crystal & symmetry & theory & total magnetic moment [μB/formula unit] \\
\hline
CrPdAs & No. 62 & v2-sregTM & 3.02 \\